Computed values

With r2SCAN+rVV10, we obtain for Bi3AsTe3 (space group R3m, #160) a net spin moment of 0.00 μB per atom. Calculations on LiSrEuPoO6 (space group Pc) with r2SCAN yield a net spin moment of 0.60 μB per atom. Calculations on GaTi2SiN5 (space group C2221, #20) with r2SCAN yield a net spin moment of 0.00 μB per atom. Calculations on ordered Sr0.2Ca0.8O (space group R-3m, #166) with r2SCAN+rVV10 yield a net spin moment of 0.00 μB per atom. With r2SCAN+U, we obtain for grattarolaite (Fe3O3(PO4)) a net spin moment of 0.00 μB per atom. With r2SCAN, we obtain for Mg2CoAuN (space group P4/mmm, #123) a net spin moment of 0.00 μB per atom. Calculations on Ni2RhSe4 (space group Imma, #74) with r2SCAN yield a net spin moment of 0.02 μB per atom. With r2SCAN+rVV10, we obtain for KNaTiF6 (space group Pna21) a net spin moment of 0.00 μB per atom. With r2SCAN, we obtain for TiNi5Ge (space group I4/mmm, #139) a net spin moment of 0.00 μB per atom. With r2SCAN+U, we obtain for RbBaNiIrO6 (space group R-3m, #166) a net spin moment of 0.00 μB per atom. With r2SCAN, we obtain for RbAg2F4 (space group C2/c, #15) a net spin moment of 0.00 μB per atom. With r2SCAN, we obtain for Y3MgAl (space group Cmcm, #63) a net spin moment of 0.00 μB per atom. Calculations on Ni4(PO4)3 (space group I-42d, #122) with r2SCAN+U (remark: the magnetic order is undecided) yield a net spin moment of 0.37 μB per atom. With r2SCAN, we obtain for Ba3LaCuAs4 (space group Pm, #6) a net spin moment of 0.00 μB per atom. Calculations on CuSb (space group P63/mmc, #194) with rev-vdW-DF2 yield a net spin moment of 0.00 μB per atom. Calculations on EuRhSi (space group P4/nmm) with r2SCAN yield a net spin moment of 2.46 μB per atom. Calculations on LiV2O5 (space group Pnma, #62) with r2SCAN+U yield a net spin moment of 0.00 μB per atom. Calculations on Mn7C (space group C2/m, #12) with r2SCAN yield a net spin moment of 0.00 μB per atom. Calculations on ADP (NH6PO4) (space group I-42d, #122) with r2SCAN yield a net spin moment of 0.00 μB per atom. Calculations on IrCo6Ni5(001) surface (space group Immm, #71) (slab thickness = 10.4 Å) with LDA yield a net spin moment of 1.18 μB per atom. With r2SCAN+U, we obtain for Cu2FeV3(PO4)6 (space group P1, #1) a net spin moment of 0.14 μB per atom. Calculations on Tl3PaNp2S6 (space group C2/m) with r2SCAN+rVV10 yield a net spin moment of 0.83 μB per atom. With r2SCAN+rVV10, we obtain for TlCuBr5 (space group C2/c, #15) a net spin moment of 0.00 μB per atom. With r2SCAN, we obtain for Hg2CdO2 (space group C2/m, #12) a net spin moment of 0.00 μB per atom.